Calculated properties

formula, symmetry, system, method, result
NaTeBr4, Cccm, -, r²SCAN+rVV10, plasma frequency 4.30 eV; rms Fermi velocity 12.7 ×10⁵ m/s; resistivity times mean free path 33.9 ×10⁻¹⁶ Ω m²; lowest plasma frequency 0.17 eV; highest plasma frequency 5.38 eV; resistivity times mean free path along best axis 21.6 ×10⁻¹⁶ Ω m²
IrGeP, Pmn21, -, HSE06 + SOC, "undoped conductivity over relaxation time (a, 300 K) 0.00017 ×10¹⁸ per Ω m s; undoped conductivity over relaxation time (a, 600 K) 0.041 ×10¹⁸ per Ω m s; undoped conductivity over relaxation time (a, 900 K) 0.40 ×10¹⁸ per Ω m s; undoped conductivity over relaxation time (b, 300 K) 0.00020 ×10¹⁸ per Ω m s; undoped conductivity over relaxation time (b, 600 K) 0.050 ×10¹⁸ per Ω m s; undoped conductivity over relaxation time (b, 900 K) 0.49 ×10¹⁸ per Ω m s"
Mo5N4, P-31m, -, DFT-r2SCAN, energy of formation -0.44 eV per atom
Y3BiO7, P-1, "F on O's site, site 2i at 0.45 0.36 0.66, in equilibrium with the phases into which the crystal would decompose", r²SCAN with HSE06 band edges, formation energy with Fermi level in mid gap -0.16 eV
Ti2Cr2C3, C2/m, -, DFT-r2SCAN, density 5.32 g/cm³; energy above competing phases 27 meV/atom; cohesive energy 6.13 eV/atom; states at Fermi level 0.44 per eV per atom
Pb2VO2F5, P-1, "Al substituting for Pb (site 1 of 2), 1 in 8", HISS, computed widest gap near the Fermi level 4.278 eV; computed gap between filled and empty levels 4.278 eV; net spin moment of the cell 1 μB; largest spin moment on one atom 0.801 μB
BiSiTe3, P-31m, "I on Te's site, in the growth that favours it most", r²SCAN+rVV10 with HSE06 band edges, formation energy with Fermi level at valence band top (charge +1) 0.56 eV; formation energy with Fermi level at valence band top (charge -1) 2.49 eV
TlCd(NO2)3, R3, "Cd on Tl's site, in equilibrium with the phases into which the crystal would decompose", r²SCAN with HSE06 band edges, formation energy with Fermi level in mid gap 1.65 eV